DFT results

- intermetallic La2Pd2Bi (space group P4/mbm): r2SCAN+rVV10 wavelength at the reflectance minimum 490 nm, minimum reflectance of the dip 42 %
- K2Ir3O9 (space group I23): DFT-r2SCAN Ir 5d PDOS at EF (states/eV/Ir atom) 0.54, O 2p PDOS at EF (states/eV/O atom) 0.17
- F5 O1 V2 (space group P1): GW (G0W0 from r2SCAN) energy separation between the spin-up and spin-down valence band maxima 3.76 eV, energy separation between the spin-up and spin-down conduction band minima 0.92 eV, renormalisation factor Z at the valence-band maximum 0.61, quasiparticle weight at the conduction band minimum 0.58
- Br2 H1 K1 (space group P63/mmc): DFT-PBEsol wavenumber of the lowest-lying optical phonon at the Brillouin zone centre (negative if imaginary) 10.06 cm^-1
- scandium hafnium zirconium nitride ScHf2Zr3N6 (space group C2/m), (010)-oriented surface, film thickness 9.6 Å: SOGGA vacuum work function 2.90 eV
- intermetallic Cu2Sn (space group Fd-3m): DFT-r2SCAN DOS at EF 0.32 per eV per atom
- V2CoPd (space group P4/mmm): DFT-r2SCAN unscreened Drude plasma frequency ħω_p 4.39 eV, smallest eigenvalue of the unscreened plasma frequency tensor 4.29 eV, lowest plasmon energy 11.90 eV, Q_LSP (−ε′/ε″) at 633 nm 0.00, αs (opaque sample) 37 %, visible transmittance T_vis at a film thickness of 10 nm 14 %
- thallium antimonide (TlSb) (space group C2/m): r2SCAN+rVV10 absorption cross section per particle volume (C_abs/V) for a small sphere immersed in water, 400 to 700 nm 9.0 μm²/μm³, absorption cross section per particle volume (C_abs/V) for a small sphere immersed in water, 700 to 1350 nm 3.8 μm²/μm³
- intermetallic Sc2MgIr2 (space group Immm): DFT-r2SCAN absorption cross section per particle volume (C_abs/V) for a small sphere immersed in water, 400 to 700 nm 14 μm²/μm³, absorption cross section per particle volume (C_abs/V) for a small sphere immersed in water, 700 to 1350 nm 6.2 μm²/μm³
- I2 K2 Rb2 S1 (space group I4/mmm): r2SCAN+rVV10 distance to the convex hull 78 meV per atom, cohesive energy 2.80 eV/atom, density ρ 2.78 g/cm³, formation enthalpy with spin-orbit coupling -1.435 eV/atom
- sodium hexahydroxostannate (Na2Sn(OH)6) (space group R-3), negative charge carriers (e⁻): HSE06 + SOC Seebeck coefficient α for a doping density of 1e+18/cm³ at 600 K -481 μV K⁻¹, Seebeck coefficient α for a doping density of 1e+19/cm³ at 600 K -286 μV K⁻¹, Seebeck coefficient α for a doping density of 1e+20/cm³ at 600 K -115 μV K⁻¹
- intermetallic Mg2Al3Sn (space group R-3m): DFT-r2SCAN Fermi-level DOS including spin-orbit effects 0.42 per eV per atom
- AgAu4 (space group C2/m): DFT-r2SCAN shear modulus G 24.0 GPa, modulus of elasticity 68.3 GPa, Poisson coefficient 0.42, density ρ 17 g/cm³, bulk modulus −V(∂P/∂V) 143 GPa, universal anisotropy 1.0
- intermetallic Ca8NiAu2 (space group C2/m): DFT-r2SCAN unscreened plasma frequency 2.47 eV, Fermi velocity vF (rms) 3.46 ×10⁵ m/s, ρ·λ 30.0 ×10⁻¹⁶ Ω m², minimum plasma frequency 2.12 eV, plasma frequency along the direction where it is highest 2.70 eV, resistivity–mean free path product along the best axis 25.6 ×10⁻¹⁶ Ω m²
- cesium cadmium iodide Cs3CdI5 (space group Pnma): r2SCAN+rVV10 calculated VBM–CBM gap 3.36 eV
- intermetallic Zr2Pt2PbSn (space group R3m): DFT-r2SCAN (remark: doubtful) mean clamped-ion dielectric constant 16.85, long-wavelength refractive index n∞ averaged over polarisation directions 4.105